DFT results

We ran r2SCAN+D3(BJ) on a sheet of PbMnBr4 in P2/m (1 layer) and found that its energy of cleavage is 0.19 J/m^2.
When a two-dimensional crystal of Hf$_{2}$S$_{3}$Te in Pm (1 layer) is calculated with rev-vdW-DF2, the energy of cleavage is 0.30 J/m^2.
We ran r2SCAN+rVV10 on a two-dimensional crystal of WTe$_{2}$ in P$\bar{6}$m2 (2 layers) and found that its energy of cleavage is 0.37 J/m^2.
We ran r2SCAN+D3(BJ) on a two-dimensional crystal of VSn$_{2}$S$_{6}$ in R$\bar{3}$ (1 layer) (remark: doubtful: the cells may differ in a second way, such as a distortion that only some of them made, so their differences needn't come from the stated change) and found that its energy of cleavage is 0.33 J/m^2.